| formula | space group | method | remark | result |
|---|---|---|---|---|
| wurtsalt N2ZnZr | P3m1, no. 156 | r2SCAN+rVV10 | - | volume of the unit cell 48.88 Å³; number of formula units Z 1 |
| Ag2Al6Ga | Immm, no. 71 | r²SCAN | - | unit cell volume (Z = 2) 298.1 Å³ |
| In8Pb3 | C2/m | PET-OMAD-S (machine-learned potential) | doubtful: it relaxed to a cell whose proportions differ from the given one's by over 8% | volume of the conventional unit cell 594.7 Å³; number of atoms in the cell 22 |
| AgAlCu2 | Imm2, no. 44 | EAM (force field) | - | unit cell volume (Z = 6) 353.3 Å³ |
| Co4Fe2Ni3Pd | P1, no. 1 | PET-OMat-S (machine-learned potential) | - | unit cell volume 115.1 Å³; number of formula units Z 1; volume per atom 11.51 Å³ |
| WSTe | P-3m1 | optB88-vdW | - | conventional cell volume (6 atoms) 134.6 Å³ |
| Mg3S2Se3TeZn3 | Pm, no. 6 | GGA-PBEsol | - | volume of the conventional unit cell 287.9 Å³; number of atoms in the cell 12 |
| Mg5Ni | P4/mmm | EAM (force field) | doubtful: it relaxed to a cell whose proportions differ from the given one's by over 8% | volume of the unit cell (Z = 1) 124.5 Å³ |
| CoLaSi2 | Cmcm, no. 63 | GGA-PBEsol | - | unit cell volume (Z = 4) 278.8 Å³ |
| orthorhombic tridymite (silica) | C2221, no. 20 | MACE-MPA-0 (machine-learned potential) | - | volume of the unit cell 379.1 Å³; number of atoms in the cell 24 |
| Cd2Sb2Sr | P-3m1, no. 164 | optB86b-vdW | - | cell volume V 151.3 Å³; number of atoms in the cell 5 |
| Cl6CsKNaY | F-43m, no. 216 | GGA-PBEsol | - | volume of the conventional unit cell (40 atoms) 1188 Å³; volume per atom 29.71 Å³ |
| Al36NiTi36Zr35 | R-3m, no. 166 | r²SCAN | - | cell volume V (hexagonal axes) 5968 Å³; number of atoms in the cell 324 |
| AgBiCu | P1, no. 1 | r2SCAN+rVV10 | - | conventional cell volume 1539 Å³; number of formula units Z 24 |
| spinel MgGa2O4 | Fd-3m | PET-MAD-S 1.6 (machine-learned potential) | - | conventional cell volume 580.8 Å³; number of atoms in the cell 56; volume per atom 10.37 Å³ |
| AlInSb2 | Cm, no. 8 | PET-MAD-S 1.6 (machine-learned potential) | - | cell volume V 770.5 Å³; number of formula units Z 6; volume per atom 32.10 Å³ |
| NiAs-type PtSn | P63/mmc | GGA-PBEsol | - | unit cell volume 80.12 Å³; number of atoms in the cell 4 |
| Ge2SbSn | C2/m, no. 12 | r2SCAN+rVV10 | - | unit cell volume 4122 Å³; number of formula units Z 40; volume per atom 25.76 Å³ |
| La2Rh4ZnIn5 | Cmmm | GGA-PBEsol | - | unit cell volume (Z = 2) 491.5 Å³ |
| O4SnTi | Cmmm, no. 65 | rigid-ion Morse (force field) | - | volume of the unit cell 134.4 Å³; number of atoms in the cell 12; volume per atom 11.20 Å³ |
| C4H3OsO4P | Cc, no. 9 | r2SCAN+rVV10 | - | cell volume V (52 atoms) 729.7 Å³; volume per atom 14.03 Å³ |
| NbRu2Ti | Fm-3m, no. 225 | GGA-PBEsol | - | volume of the unit cell 236.9 Å³; number of atoms in the cell 16 |
| Cu6AmO8Cl | Fm-3m | r²SCAN | - | cell volume 791.0 Å³; number of formula units Z 4; volume per atom 12.36 Å³ |
| Ca2F2Te | P-3m1, no. 164 | r²SCAN | - | unit-cell volume (Z = 1) 104.3 Å³ |
| CuFe2 | Fmmm, no. 69 | r²SCAN | - | cell volume 421.2 Å³; number of atoms in the cell 36; volume per atom 11.70 Å³ |
| Ge2BiSbTe5 | Cm | HSE06 | - | conventional cell volume (Z = 2) 582.6 Å³; volume per atom 32.36 Å³ |
| B2PuRe | Pnma, no. 62 | r²SCAN | - | volume of the unit cell (Z = 4) 203.4 Å³ |
| CaPdIn4 | Cmcm | r2SCAN+D3(BJ) | - | cell volume V (Z = 4) 555.6 Å³ |
| CrO5Si | Cmc21, no. 36 | r2SCAN+rVV10 | - | unit cell volume (Z = 4) 397.3 Å³; volume per atom 14.19 Å³ |
| Ge2Si | C2/m, no. 12 | AM05 | - | unit cell volume 264.6 Å³; number of atoms in the cell 12; volume per atom 22.05 Å³ |
| BaMnCoP2 | I-4m2 | GGA-PBEsol | - | conventional cell volume (Z = 2) 173.5 Å³ |
| Pt3V2 | Cmcm, no. 63 | GGA-PBEsol | - | volume of the unit cell (Z = 4) 281.4 Å³ |